| compound | space group | theory | remark | result |
|---|---|---|---|---|
| monoclinic Mg2Hg2BeZn3S8 | #6 | PET-OMAD-S (machine-learned potential) | - | unit-cell volume (Z = 1) 331.7 Å³ |
| Sc2Te2ClBr | Cm | HSE06+D3 | - | unit cell volume 419.0 Å³; number of formula units Z 2 |
| C18H13F3INO2 | P-1 | r²SCAN+rVV10 | - | cell volume V 784.3 Å³; number of atoms in the cell 76 |
| delafossite CuTaN2 | R-3m | r2SCAN | - | unit cell volume (hexagonal axes) 148.4 Å³; number of atoms in the cell 12 |
| hexagonal WPd3 | #194 | PBEsol | - | conventional cell volume (8 atoms) 116.9 Å³ |
| PdSe2 | Pa-3 | rev-vdW-DF2 | - | unit cell volume (Z = 4) 241.4 Å³ |
| Ca2SO | P4/mmm | PET-OMAD-S (machine-learned potential) | - | unit cell volume (4 atoms) 73.66 Å³ |
| orthorhombic TiMoSi2 | #71 | rev-vdW-DF2 | - | unit cell volume (Z = 2) 116.3 Å³; volume per atom 14.53 Å³ |
| cubic Mg26AlSbSe26 | #216 | HSEsol | - | volume of the unit cell (216 atoms) 5627 Å³; volume per atom 26.05 Å³ |
| trigonal GeSi2N4 | #147 | r2SCAN | - | unit cell volume 462.0 Å³; number of atoms in the cell 42 |
| orthorhombic K3VO4 | #36 | r2SCAN | - | conventional cell volume (Z = 4) 583.7 Å³ |
| tetragonal TaVPt2Al2 | #115 | MACE-MPA-0 (machine-learned potential) | - | cell volume V 106.9 Å³; number of atoms in the cell 6 |
| cubic PaRh2Ga | #225 | r2SCAN | - | unit cell volume (16 atoms) 281.6 Å³; volume per atom 17.60 Å³ |
| cubic Ba2IrAgZn6 | #225 | r2SCAN | - | unit cell volume (40 atoms) 950.8 Å³ |
| monoclinic Zn3Mn5O8 | #5 | PBE | - | unit cell volume 404.8 Å³; number of atoms in the cell 32 |
| K2BrI | P4/mmm | vdW-DF3-opt2 | - | volume of the conventional unit cell 157.2 Å³; number of formula units Z 1 |
| antiperovskite Lu3InN | #221 | PBEsol | - | unit-cell volume 98.50 Å³; number of formula units Z 1 |
| cubic FeRu | #221 | LDA | not the ground state | conventional cell volume 23.99 Å³; number of formula units Z 1 |
| NaCl-type InSb | - | PW91 | - | volume of the conventional unit cell 232.6 Å³; number of formula units Z 4 |
| VCu7 | Fm-3m | MACE-MPA-0 (machine-learned potential) | - | volume of the conventional unit cell 401.7 Å³; number of formula units Z 4; volume per atom 12.55 Å³ |
| monoclinic FeGaS3 | #8 | r²SCAN+rVV10 | - | volume of the conventional unit cell 425.0 Å³; number of formula units Z 4 |
| orthorhombic Sc2InSe4 | #63 | r2SCAN | - | cell volume V (28 atoms) 666.1 Å³ |
| SrPt3P | P4/nmm | r2SCAN | - | unit cell volume 184.3 Å³; number of formula units Z 2; volume per atom 18.43 Å³ |
| orthorhombic Tl2O2ClBr | #25 | rVV10 | - | conventional cell volume 136.2 Å³; number of atoms in the cell 6 |
| monoclinic Cu8AgAu | #10 | SevenNet-0 (machine-learned potential) | - | unit cell volume 133.0 Å³; number of atoms in the cell 10 |
| CdZnGa4O8 | F-43m | MACE-MPA-0+D3(BJ) (machine-learned potential) | - | volume of the conventional unit cell 623.8 Å³; number of formula units Z 4; volume per atom 11.14 Å³ |
| rhombohedral ZnCN2 | #160 | HSE06 | - | unit-cell volume (hexagonal axes, Z = 3) 150.2 Å³ |
| trigonal Cd8SSe4Te3 | #156 | Stillinger-Weber (force field) | - | unit cell volume (16 atoms) 472.8 Å³; volume per atom 29.55 Å³ |
| monoclinic Ti2V4MoWGe4 | #8 | MACE-MPA-0 (machine-learned potential) | - | cell volume 353.9 Å³; number of atoms in the cell 24; volume per atom 14.74 Å³ |
| tetragonal MnNiSn4 | #123 | BEEF-vdW | not the ground state | cell volume V (Z = 1) 133.6 Å³ |
| CSi3 | P3m1 | r2SCAN | - | unit cell volume (4 atoms) 58.84 Å³ |
| orthorhombic Ba2Al3Si | #25 | r2SCAN | - | cell volume 178.7 Å³; number of formula units Z 1 |